Calculated properties

At the r2SCAN+rVV10 level, monoclinic C7H6HgI2N2 in P2_1/c, monoclinic shows an E above hull of 185 meV atom⁻¹, an energy of cohesion of 4.59 eV atom⁻¹, a density of 3.61 g/cm3 and a formation energy with SOC of -0.082 eV atom⁻¹.
At the r2SCAN+rVV10 level, orthorhombic Ag2SiSnTe4 in Fmm2, orthorhombic shows an E above hull of 71 meV atom⁻¹, an energy of cohesion of 3.16 eV atom⁻¹, a density of 5.82 g/cm3 and a formation energy with SOC of -0.070 eV atom⁻¹.